Calculated properties

Compound; Symmetry; System; Functional; Remark; Result
scheelite-type SrMoO4; I41/a; interstitial Mo, in the growth that favours it most; r2SCAN with HSE06 band edges; further charges may be stable; "E_f(q = +4, EF = E_VBM) -7.22 eV; E_f(q = +3, EF = E_VBM) -6.06 eV; E_f(q = +2, EF = E_VBM) -3.91 eV; E_f(q = 0, EF = E_VBM) 2.97 eV"
sillimanite (Al2SiO5); Pnma; interstitial Si, in the growth that favours it most; r2SCAN with HSE06 band edges; -; "E_f(q = -3, EF = E_VBM) 25.57 eV; E_f(q = -4, EF = E_VBM) 32.55 eV"
orthorhombic CdCl₃Rb; Pnma, No. 62; missing Rb atom, in the growth regime where the defect forms most readily; r2SCAN+rVV10 with HSE06 band edges; further charges may be stable; "E_f(q = +1, EF = E_VBM) 1.59 eV; E_f(q = 0, EF = E_VBM) 1.55 eV; E_f(q = -1, EF = E_VBM) 3.16 eV"
hexagonal AgAsBa; P6₃/mmc, No. 194; missing As atom, in the growth regime where the defect forms most readily; r2SCAN+rVV10 with HSE06 band edges; -; "E_f(q = +2, EF = E_VBM) 2.17 eV; E_f(q = +1, EF = E_VBM) 1.65 eV"
UO3; Pm-3m; interstitial Li, in equilibrium with the phases into which the crystal would decompose; r2SCAN with HSE06 band edges; The perfect crystal gains by a distortion that a defect or a carrier set off in another calculation, so it is probably unstable at 0 K, and these numbers are for the undistorted form; "E_f(q = +1, EF = E_VBM) -1.95 eV; E_f(q = 0, EF = E_VBM) 0.51 eV"
chalcopyrite AlAs₂In; -; missing In atom, in the growth regime where the defect forms most readily; r2SCAN+rVV10 with HSE06 band edges; further charges may be stable; "E_f(q = +1, EF = E_VBM) 2.56 eV; E_f(q = 0, EF = E_VBM) 3.74 eV; E_f(q = -1, EF = E_VBM) 4.00 eV; E_f(q = -2, EF = E_VBM) 4.58 eV; E_f(q = -3, EF = E_VBM) 5.74 eV"
monoclinic Ba₅Bi₂O₁₀; Cc, No. 9; F-for-O substitution, Wyckoff position 4a at (0.45, 0.42, 0.37), chemical potentials set by the host's decomposition phases; r2SCAN with HSE06 band edges; -; E_f(q = +1, EF = E_VBM) -1.77 eV
Sr2GaTaO6; I4/m; Ti on Ta's site, in the growth that favours it most; r2SCAN with HSE06 band edges; -; "E_f(q = 0, EF = E_VBM) 1.30 eV; E_f(q = -1, EF = E_VBM) 2.19 eV; E_f(q = -2, EF = E_VBM) 7.23 eV"